DFT results

tetragonal ordered K0.25Li0.75I (space group I-42m); DFT-r2SCAN; cell volume (16 atoms): 562.6 Å³
Ta4Ru2CoCu (space group Amm2); DFT-PBEsol; cell volume: 237.5 Å³; number of formula units Z: 2
Ni; RPBE; cell volume: 44.79 Å³; number of atoms in the cell: 4
orthorhombic Pt5Ca6 (space group Immm); DFT-r2SCAN; cell volume: 500.9 Å³; number of atoms in the cell: 22; volume per atom: 22.77 Å³
rhombohedral Ge7Si2C (space group R3m); DFT-r2SCAN; cell volume (hexagonal axes): 600.3 Å³; number of formula units Z: 3
Y2AgF8 (space group C2/m); HSE12; cell volume (Z = 2): 323.7 Å³
hexagonal Ga2CuMg3Y3 (space group P-62m); DFT-r2SCAN; cell volume (9 atoms): 198.6 Å³
InAl2P2Sb (space group I-4m2); DFT (LDA); cell volume (Z = 2): 289.6 Å³
tetragonal USbTe (space group I4/mmm); DFT-r2SCAN; cell volume (12 atoms): 352.4 Å³
NbIrCo2 (space group Ama2); DFT-r2SCAN; cell volume (Z = 4): 211.6 Å³
cubic Mn2WTi (space group Fm-3m); DFT-r2SCAN; cell volume (Z = 4): 208.3 Å³
hexagonal Zn3RuPt2Zr3 (space group P-62m); PET-OMAD-S (machine-learned potential); cell volume: 149.4 Å³; number of atoms in the cell: 9
BaCuZnPTe (space group Pnma); HSE06+D3; cell volume (Z = 4): 445.4 Å³
tetragonal BiAgMg2 (space group P4/mmm); DFT-r2SCAN; cell volume: 89.32 Å³; number of formula units Z: 1
Hf4Te3Se5 (space group Pm); SevenNet-l3i5 (machine-learned potential); cell volume: 335.1 Å³; number of atoms in the cell: 12
Mg7Se5Te2 (space group R3m); DFT-PBEsol; cell volume (hexagonal axes, Z = 3): 1179 Å³